First-principles data

BaLa2In2S7 in Pbam | HSEsol | computed VBM–CBM gap: 2.08 eV
hexagonal Nb4C2BiS in P-6m2 | r²SCAN | width of the hyperbolic frequency range: 0.00 eV | interband ε_2 averaged over 800–2500 nm: 51
orthorhombic BaMn2O4 in Pbcn | r²SCAN+U | magnetic moment: 0.00 Bohr magnetons per atom
NaLiCd2I6 in Cm | LDA (remark: doubtful: it includes the strain energy of another functional's geometry) | formation enthalpy: -1.09 eV atom⁻¹
NiAs-type AuSn, Mo substituting for Au, 1 of 16 replaced | HISS | electronic DOS in a window of about ±0.4 eV centered on the Fermi energy: 0.352 states/eV per atom
triclinic In2CrF6 in P-1 | r²SCAN+U | energy above the convex hull: 48 meV atom⁻¹ | crystallographic density D_x: 4.79 g cm⁻³
P42/mnm MoO2(101) on P-62m CaP(10-10) | r²SCAN+rVV10 (remark: this method failed a lab check: work of separation) | work of separation W_sep: 2.08 J m⁻²
orthorhombic Zr3PdPt2In2Ga in Amm2 | r²SCAN | plasma frequency ω_p: 2.84 eV | RMS Fermi velocity: 4.79 ×10⁵ m/s | λ × ρ_0: 29.4 ×10⁻¹⁶ Ω m² | minimum plasma frequency: 0.84 eV | max. plasma freq.: 4.77 eV | ρλ product along the best axis: 10.5 ×10⁻¹⁶ Ω m²
tetragonal AgGa5Se4S4 in P-42m, holes | r²SCAN+SOC (remark: The undoped crystal's own electrons and holes change the coefficient by 10 μV/K or more up to 10¹⁸ per cm³ at 900 K, and the second set's often at heavier doping and lower temperature too. Those values hang on the gap, and on giving electrons and holes the same relaxation time. r2SCAN usually makes a gap too narrow. HSE06 gives these bands a gap of 1.49 eV) | maximum power factor divided by relaxation time at room temperature: 17 ×10¹⁰ W/(m K² s) | maximum power factor divided by relaxation time at 600 K: 34 ×10¹⁰ W/(m K² s) | maximum power factor divided by relaxation time at 900 K: 50 ×10¹⁰ W/(m K² s)
cubic Ca6Ga2N in Fm-3m | r²SCAN | RMS Fermi velocity: 4.04 ×10⁵ m/s
Fe63Pt15Si12B10 glass | r²SCAN (remark: a learned potential made the glass) | specific heat capacity in the harmonic approximation at 100 K: 0.184 J/g·K | specific heat capacity in the harmonic approximation at 150 K: 0.249 J/g·K | specific heat capacity in the harmonic approximation at 200 K: 0.286 J/g·K | specific heat capacity in the harmonic approximation at 250 K: 0.308 J/g·K | specific heat capacity in the harmonic approximation at room temperature: 0.322 J/g·K | specific heat capacity in the harmonic approximation at 400 K: 0.338 J/g·K
rhombohedral Y8SbAs3Te4 in R-3m | r²SCAN+rVV10 | E_F-referenced center of mass of the occupied As 4s partial DOS: -11.43 eV | As 4p orbital occupancy per atom: 4.0 | E_F-referenced center of mass of the occupied As 4p partial DOS: -3.35 eV | Te 5s orbital occupancy per atom: 1.6 | E_F-referenced center of mass of the occupied Te 5s partial DOS: -12.52 eV | Te 5p orbital occupancy per atom: 4.6
monoclinic SiGe3C6 in Cm | GFN1-xTB (tight binding) | electron effective mass: 0.38 m_e
cubic ScFe4Al in F-43m, (111) surface plane, outermost layer half a layer of Fe, subsurface Sc and, on the other side, outermost layer half a layer of Fe, subsurface Al | r²SCAN | mean surface energy γ: 2.05 J m⁻² | mean direction-averaged surface stress (tensile positive): 1.3 N/m
hexagonal SrFe6Ge6 in P6/mmm | r²SCAN | optical absorption per unit volume of a small spherical particle in water between 400 and 700 nm: 11 μm²/μm³ | optical absorption per unit volume of a small spherical particle in water between 700 and 1350 nm: 4.5 μm²/μm³
CdZn4Se5 in I-4m2 | r²SCAN+rVV10 | formation enthalpy: -0.80 eV atom⁻¹